{"formula": "La5MgAl4", "sg": "P4/mmm", "xc": "r²SCAN", "ρλ product along the least favorable axis [×10⁻¹⁶ Ω m²]": 50.8, "charge-current spin polarization Pj [%]": 2}
{"formula": "Cu6NbVTe8", "sg": "P-42m", "xc": "r2SCAN+rVV10", "energy above the hull (EAH) [meV/atom]": 0.0, "cohesive energy [eV/atom]": 3.84, "mass density [g/cm^3]": 6.33, "ΔHf (incl. SOC) [eV/atom]": -0.295}
{"formula": "SiC", "case": "migration of the P interstitial, 3C, q = +1, unpaired electrons: 2", "xc": "RPA+ on r2SCAN's orbitals", "remark": "If the spin changes on the way, to 0 unpaired electrons, the barrier in HSE06 could be as low as 2.20 eV; The program warned of lost_moment; this method missed its lab check", "energy barrier for migration in three dimensions [eV]": 2.23}
{"formula": "ordered Mg0.5Zn0.5Te", "sg": "P3m1", "xc": "r2SCAN shifted to the HSE06 gap+SOC", "calculated excess of the optical onset over the energy gap [eV]": 0.11, "direct absorption edge (α = 10 μm⁻¹) [eV]": 3.45, "linear absorption coefficient (direct transitions, 589 nm) [per μm]": 0.79, "limiting efficiency of a 0.5-micrometre-thick solar cell based on the direct absorption spectrum [%]": 18.4}
{"formula": "CsLuS2", "sg": "P63/mmc", "xc": "r2SCAN+rVV10", "square root of the c-axis mean-square displacement (MSD) of Cs at 298 K [Å]": 0.110, "298 K rms displacement ⟨u_⊥c²⟩^(1/2) of cesium atoms [Å]": 0.119, "square root of the c-axis mean-square displacement (MSD) of Lu at 298 K [Å]": 0.088, "298 K rms displacement ⟨u_⊥c²⟩^(1/2) of lutetium atoms [Å]": 0.082, "square root of the c-axis mean-square displacement (MSD) of S at 298 K [Å]": 0.089, "298 K rms displacement ⟨u_⊥c²⟩^(1/2) of sulfur atoms [Å]": 0.089}
{"formula": "Cs2BaW2O8", "sg": "R-3m", "xc": "HSE06", "calculated Eg [eV]": 6.51}
{"formula": "MnPtZn4", "sg": "P21/m", "xc": "r²SCAN", "Bader volume averaged over Mn sites [Å³]": 12.1, "Bader volume averaged over Pt sites [Å³]": 20.7, "Bader volume averaged over Zn sites [Å³]": 12.8}
{"formula": "TlHgMn2Cl8", "sg": "P-1", "xc": "r2SCAN+U+rVV10 shifted to the HSE06 gap", "n∞": 2.84, "high-frequency dielectric constant": 8.05, "index of refraction n for 589 nm light": 1.96, "long-wavelength refractive-index anisotropy": 1.623, "birefringence at a wavelength of 589 nm": 0.123, "direct absorption edge (α = 1 μm⁻¹) [eV]": 0.53}
{"formula": "CaZnSnO4", "sg": "Imma", "xc": "r2SCAN+SOC", "valence-band spin splitting Δv [meV]": 0.00, "spin-splitting parameter α of the valence band [eV Å]": 0.00, "conduction band spin-splitting energy [meV]": 0.00, "spin-splitting parameter α of the conduction band [eV Å]": 0.00}
{"formula": "CuLu3Sb2Te2", "sg": "P-4m2", "xc": "r²SCAN", "remark": "without LO-TO splitting", "top zone-centre optical mode [cm⁻¹]": 171}
{"formula": "Ca6AlSnO2", "sg": "Fm-3m", "case": "+3% biaxial strain in the (001) plane, other dimensions held", "xc": "PBEsol", "density of states N(E) averaged over approximately EF ± 0.2 eV [states/eV per atom]": 0.575, "strain energy [meV/atom]": 13.41, "direction-averaged in-plane stress σip (positive for tension) [GPa]": 3.162}
{"formula": "Nb2Cr3Ru", "sg": "R-3m", "xc": "r²SCAN", "mass density [g/cm^3]": 8.688, "mean NN distance [Å]": 2.579, "lattice parameter a [Å]": 4.847, "lattice parameter c [Å]": 12.48, "mean Nb-site bond distance (CN = 16) [Å]": 2.923}
{"formula": "(11-20) Y3Cu2Ga surface", "sg": "P-3m1", "xc": "the study of adsorption in HSE06+D4 (starting from r2SCAN+rVV10's structures)", "adsorption energy of hydrogen from HSE06 with the D4 dispersion correction [eV]": -1.06}
{"formula": "C7H9CuNO7P2", "sg": "P-1", "xc": "r2SCAN+rVV10", "volume [Å^3/atom]": 9.0}
{"formula": "Bi2In4S9(001) (P21/m)/ZnGeAs2(110) (I-42d) heterointerface", "xc": "r2SCAN+rVV10 with HSE06 band edges", "valence band offset ΔEv (positive if lower in ZnGeAs2) [eV]": -1.54}
{"formula": "tetragonal MnCuAs", "sg": "P4/nmm", "xc": "PBEsol", "current-weighted electron mean free path at 300 K [nm]": 9.2, "magnitude of the current spin polarization [%]": 0.0}
{"formula": "CH2HgN5", "sg": "P21/c", "xc": "r2SCAN+rVV10", "layer exfoliation energy [meV/Å^2]": 19.2, "per-atom exfoliation energy [meV/atom]": 74, "monolayer ionization potential [eV]": 5.85, "monolayer electron affinity [eV]": 2.20}
{"formula": "ordered Mg0.5Zn0.5Pd", "sg": "Fm-3m", "xc": "MACE-MPA-0 (machine-learned potential)", "volume [Å^3/atom]": 15.2}
{"formula": "Cr3Si-type Mo3Sn", "xc": "HSEsol", "density of states N(E) averaged over approximately EF ± 0.4 eV [states/eV per atom]": 0.460}
{"formula": "w-InN", "case": "point defect N_i", "xc": "r2SCAN with HSE06 band edges", "remark": "further charges may be stable", "(+2/+3) triple donor level above the valence band [eV]": 0.11, "(+2/+3) triple donor level below the conduction band [eV]": 0.56, "(+1/+2) double donor level above the valence band [eV]": 0.55, "(+1/+2) double donor level below the conduction band [eV]": 0.13}
{"formula": "MoCr2Si6", "sg": "C222", "case": "holes", "xc": "HSE06+SOC", "Seebeck coefficient at 900 K and a carrier concentration of 1e+18 cm⁻³ [uV/K]": 614, "Seebeck coefficient at 900 K and a carrier concentration of 1e+19 cm⁻³ [uV/K]": 519, "Seebeck coefficient at 900 K and a carrier concentration of 1e+20 cm⁻³ [uV/K]": 326, "Seebeck coefficient at 900 K and a carrier concentration of 1e+21 cm⁻³ [uV/K]": 162}
{"formula": "Sc2ZrB6", "sg": "P6/mmm", "xc": "r²SCAN", "spectral width of the indefinite-permittivity range [eV]": 0.00, "average interband dielectric loss factor ε″ over the 800–2500 nm band": 9.2}
{"formula": "Hg(ClO4)2·6H2O", "sg": "P-3m1", "xc": "HSE06", "calculated Eg [eV]": 5.64}
{"formula": "YGa2 contact on AlN(000-1)", "xc": "r²SCAN", "interface energy [J m-2]": 1.70}
{"formula": "TiZn6Al", "sg": "Cmmm", "xc": "r²SCAN", "absorption cross section per unit volume of a small sphere in water from 400 to 700 nm [μm²/μm³]": 8.6, "absorption cross section per unit volume of a small sphere in water from 700 to 1350 nm [μm²/μm³]": 3.2}
{"formula": "AgMn2InSe4", "sg": "I-42m", "xc": "r2SCAN+rVV10", "electron mass m* in the basal (ab) plane [m_e]": 0.24, "electron effective mass along c [m_e]": 0.29}
{"formula": "Ti0.5Ta0.5Fe2", "sg": "P63/mmc", "case": "random alloy", "xc": "r²SCAN", "volume [Å^3/atom]": 13.4}
{"formula": "Sr2MgS3", "sg": "Pnma", "xc": "r²SCAN", "CBM effective mass [m_e]": 0.50}
{"formula": "(11-1) ordered CuInSe1.5S0.5 surface", "sg": "C2", "xc": "r²SCAN", "surface energy per unit area [J m-2]": 0.43}
{"formula": "Tl3ThCl7", "sg": "Cm", "xc": "r2SCAN+rVV10", "effective electron mass at 4° to the c direction [m_e]": 2.7, "me* at 4° from the (100) plane normal [m_e]": 7.6, "electron mass parallel to the b-axis [m_e]": 7.9}
{"formula": "AgCuB2Se4", "sg": "P2221", "xc": "perturbation theory (r2SCAN)", "ε∞ used in AMSET": 8.6}
{"formula": "Ca9Ga10Nb2Si6O42", "sg": "P1", "xc": "r²SCAN", "mean Bader charge on calcium atoms [e]": 1.66, "mean Bader charge on gallium atoms [e]": 1.98, "mean Bader charge on niobium atoms [e]": 2.89, "mean Bader charge on silicon atoms [e]": 3.30, "mean Bader charge on oxygen atoms [e]": -1.44}